According to DFT (PBEsol), FeCu<sub>3</sub>F<sub>7</sub> (space group No. 65) (remark: doubtful: the cells may be in different spin or electronic states, so their differences needn't come from the stated change; another spin order may be lower) has a magnetic moment of 6.00 μB/formula unit. According to DFT (PBEsol), CaFe<sub>2</sub>Ni<sub>3</sub> (space group No. 191) has a magnetic moment of 6.96 μB/formula unit. According to DFT (r2SCAN), NaCaBi<sub>2</sub> (space group No. 123) has a magnetic moment of 0.00 μB/formula unit. According to DFT (r2SCAN), Cs<sub>3</sub>AgCl<sub>2</sub> (space group No. 123) has a magnetic moment of 0.00 μB/formula unit. At the r2SCAN+U level, ZnV3O7 (space group Pnma) shows a magnetic moment of 3.00 μB/formula unit. At the r2SCAN+U level, Ba<sub>2</sub>NiPdO<sub>5</sub> (space group No. 36) shows a magnetic moment of 2.6 μB/formula unit. According to r2SCAN+rVV10, Sm3Bi4 (space group P4/nmm) (remark: 4f moments left out) has a magnetic moment of 0.00 μB/formula unit. At the DFT (r2SCAN) level, La<sub>2</sub>CdAs<sub>2</sub>P<sub>2</sub> (space group No. 21) shows a magnetic moment of 0.00 μB/formula unit. According to DFT (r2SCAN), BaMg<sub>2</sub>Zn (space group No. 160) has a magnetic moment of 0.35 μB/formula unit. According to hybrid DFT (HSE06), BiScO<sub>4</sub> (space group No. 65) has a magnetic moment of 0.00 μB/formula unit. According to rVV10, Fe5Ge3 (space group Im-3m) (remark: another spin order may be lower) has a magnetic moment of 4.00 μB/formula unit. At the DFT (r2SCAN) level, NaPd<sub>2</sub>Sb<sub>2</sub> (space group No. 139) shows a magnetic moment of 0.00 μB/formula unit. At the r2SCAN+U level, orthorhombic gallium ferrite (space group No. 33) shows a magnetic moment of 0.00 μB/formula unit. At the r2SCAN+rVV10 level, CuBeF<sub>4</sub> (space group No. 62) (remark: the magnetic order is undecided) shows a magnetic moment of 0.00 μB/formula unit. According to r2SCAN+U+rVV10, Tl2Cu3NpF12 (space group R-3m) has a magnetic moment of 2.00 μB/formula unit. At the DFT (PBEsol) level, PbCuF<sub>4</sub> (space group No. 12) (remark: another spin order may be lower) shows a magnetic moment of 1.00 μB/formula unit. At the DFT (r2SCAN) level, LaAuAl (space group No. 44) shows a magnetic moment of 0.00 μB/formula unit. According to DFT (r2SCAN), La<sub>7</sub>YZr<sub>6</sub>N<sub>14</sub> (space group No. 148) has a magnetic moment of 0.00 μB/formula unit. At the DFT (r2SCAN) level, AgHg2GaTe4 (space group I-42m) shows a magnetic moment of 0.00 μB/formula unit. At the r2SCAN+rVV10 level, NaLuTe<sub>2</sub> (space group No. 166) shows a magnetic moment of 0.00 μB/formula unit. At the r2SCAN+U+rVV10 level, Tl<sub>3</sub>Ni<sub>2</sub>MnCl<sub>9</sub> (space group No. 160) shows a magnetic moment of 0.00 μB/formula unit. At the r2SCAN+U level, iron orthotitanate (space group No. 12) shows a magnetic moment of 8.00 μB/formula unit. According to r2SCAN+D4, mercuric bromide (space group No. 36) has a magnetic moment of 0.00 μB/formula unit. According to DFT (LDA), Pb<sub>2</sub>NbTiO<sub>6</sub> (space group No. 123) has a magnetic moment of 0.00 μB/formula unit. According to rev-vdW-DF2, NpFe<sub>2</sub>Ge<sub>2</sub> (space group No. 139) (remark: doubtful: the run may have ended in a false, metastable or unconverged electronic or spin state) has a magnetic moment of 0.00 μB/formula unit. At the DFT (r2SCAN) level, YAlGe (space group No. 63) shows a magnetic moment of 0.00 μB/formula unit. According to DFT (PBE), TiFe<sub>3</sub>Co<sub>2</sub> (space group No. 65) (remark: doubtful; another spin order may be lower) has a magnetic moment of 9.14 μB/formula unit. At the HSE06+D3(BJ) level, HfPtVS<sub>6</sub> (space group No. 163) (remark: another spin order may be lower) shows a magnetic moment of 1.00 μB/formula unit. According to DFT (r2SCAN), Hf2Sb3Te (space group Pnnm) has a magnetic moment of 0.00 μB/formula unit. According to DFT (r2SCAN), TaNbN<sub>2</sub> (space group No. 186) has a magnetic moment of 0.00 μB/formula unit. At the optB86b-vdW level, AgTiTe<sub>2</sub> (space group No. 164) (remark: the magnetic order is undecided) shows a magnetic moment of 1.0 μB/formula unit. According to DFT (r2SCAN), Zn<sub>2</sub>GaF<sub>7</sub> (space group No. 2) has a magnetic moment of 0.00 μB/formula unit.